Simulation summary

* intermetallic Sr2Au4ZnAl3 (P-4m2): r2SCAN N(EF) with SOC 0.48 per eV per atom
* InNp2Cl8 (indium neptunium chloride) (C2/m): r2SCAN+rVV10 N(EF) with SOC 0.63 per eV per atom
* intermetallic La3Au3Ga (C2/m): r2SCAN N(EF) with SOC 0.84 per eV per atom
* Hf3TiC2As2 (P3m1): r2SCAN N(EF) with SOC 0.53 per eV per atom
* intermetallic BaMgAuSn2 (I-4m2): r2SCAN N(EF) with SOC 0.26 per eV per atom
* K3U2TiS6 (potassium uranium titanium sulfide) (C2/m): r2SCAN N(EF) with SOC 0.29 per eV per atom
* TaGe (tantalum germanide) (Immm): r2SCAN N(EF) with SOC 0.22 per eV per atom
* intermetallic Mg3PdSn (Pmma): r2SCAN N(EF) with SOC 0.28 per eV per atom
* CoIrS4 (P21/c): r2SCAN N(EF) with SOC 0.11 per eV per atom, spin-orbit-corrected cohesive energy E_coh 4.26 eV atom⁻¹
* intermetallic Yb2Au (Pnma): r2SCAN N(EF) with SOC 2.38 per eV per atom
* intermetallic Ba2Au6Sn3 (P-62m): r2SCAN N(EF) with SOC 0.45 per eV per atom
* La2IrAgZn4 (Amm2): r2SCAN N(EF) with SOC 0.50 per eV per atom